rhombohedral In₃GaAl₂P₃Sb₂As in R3, rhombohedral | DFT-r2SCAN | unit cell volume (hexagonal axes, Z = 3) 943.1 Å³
tetragonal zinc monoxide in P4₂/mnm, tetragonal | DFT-r2SCAN | unit cell volume (8 atoms) 98.72 Å³
spinel cobaltosic oxide | PET-OMat-S (machine-learned potential) (remark: not the ground state) | unit cell volume 539.0 Å³ | number of formula units Z 8
Ta4NbV3W4Mo4 in Amm2 | DFT-PBEsol | cell volume V (32 atoms) 499.6 Å³ | volume per atom 15.61 Å³
orthorhombic Mo₃Be₂B₂ in Immm, orthorhombic | DFT-r2SCAN | unit cell volume (14 atoms) 142.4 Å³
Sc5Co4Cu in P4/mmm | DFT-PBEsol | cell volume V 149.1 Å³ | number of atoms in the cell 10
orthorhombic PdAuIn in Imma, orthorhombic | DFT-r2SCAN | unit cell volume 249.1 Å³ | number of formula units Z 4
CsAuAsS3 in C2/m | r2SCAN+rVV10 | unit cell volume 675.8 Å³ | number of atoms in the cell 24 | volume per atom 28.16 Å³
rhombohedral Ag₂ZrWO₆ in R3, rhombohedral | DFT-r2SCAN | volume of the unit cell (hexagonal axes) 411.1 Å³ | number of formula units Z 3
monoclinic tungsten(IV) oxide | r2SCAN+U | volume of the conventional unit cell 137.0 Å³ | number of atoms in the cell 12
Na3As in Fm-3m | DFT-r2SCAN | volume of the unit cell (16 atoms) 354.1 Å³
triclinic AgBi₃Se₆ in P-1, triclinic | DFT-r2SCAN | volume of the conventional unit cell (10 atoms) 280.8 Å³
trigonal Ba₂Se in P-3m1, trigonal | r2SCAN+rVV10 | volume of the unit cell (3 atoms) 144.8 Å³ | volume per atom 48.27 Å³
monoclinic KAsBr₃ in C2/m, monoclinic | r2SCAN+rVV10 | volume of the conventional unit cell 754.4 Å³ | number of atoms in the cell 20
orthorhombic CoC₄N₂H₄Br₂ in Cmmm, orthorhombic | r2SCAN+rVV10 | cell volume V (Z = 2) 318.7 Å³ | volume per atom 12.26 Å³
monoclinic strontium magnesium tetrafluoride in P2₁, monoclinic | AM05 | volume of the conventional unit cell (Z = 12) 972.7 Å³
Ni2AlSi3 in Pn-3m | DFT-r2SCAN | unit cell volume 158.9 Å³ | number of atoms in the cell 12
trigonal Ga₄Al₄TeSe₇ in P3m1, trigonal | rev-vdW-DF2 | cell volume 411.4 Å³ | number of atoms in the cell 16
orthorhombic Ag₂HgGeSe₂Te₂ in Fmm2, orthorhombic | DFT-r2SCAN | cell volume V 942.2 Å³ | number of atoms in the cell 32
tetragonal Ba₂Eu₂P₂O in I4/mmm, tetragonal | r2SCAN+rVV10 | unit cell volume 376.9 Å³ | number of formula units Z 2
trigonal MgHf₂CoNi₂Sb₃ in P3m1, trigonal | DFT-r2SCAN | cell volume V 166.0 Å³ | number of formula units Z 1
rhombohedral K₃NaFeCl₆ in R-3m, rhombohedral | DFT-r2SCAN | cell volume V (hexagonal axes, Z = 3) 949.2 Å³
monoclinic Al₃AsSeS₂ in Cm, monoclinic | rev-vdW-DF2 | unit-cell volume (14 atoms) 290.6 Å³ | volume per atom 20.76 Å³
monoclinic Ba₃Ga₄Pb₂ in C2/m, monoclinic | DFT-PBEsol | volume of the conventional unit cell (Z = 2) 556.6 Å³ | volume per atom 30.92 Å³
tetragonal LiTi₂Ir₃ in P4/mmm, tetragonal | vdW-DF3-opt2 | volume of the unit cell (6 atoms) 83.70 Å³
orthorhombic Cu₂NiSn₃ in Cmmm, orthorhombic | PET-OMat-S (machine-learned potential) | volume of the unit cell (12 atoms) 225.6 Å³
cubic PbTiO3 in Pm-3m | PBE+U | conventional cell volume (5 atoms) 63.38 Å³ | volume per atom 12.68 Å³
InGa4P5 in Cm | MACE-MPA-0 (machine-learned potential) | cell volume V (20 atoms) 439.9 Å³
hexagonal ScInN₂ in P-6m2, hexagonal | DFT-PBE | volume of the conventional unit cell 57.31 Å³ | number of formula units Z 1
LaGeBi2 in P4/mmm | DFT (LDA) | volume of the conventional unit cell (Z = 1) 106.7 Å³
tetragonal Pd₅Au₃ in I4/mmm, tetragonal | DFT-PBEsol | unit cell volume 246.5 Å³ | number of atoms in the cell 16
tetragonal MgCoGa in P4₁22, tetragonal | DFT-r2SCAN | unit-cell volume 175.2 Å³ | number of formula units Z 4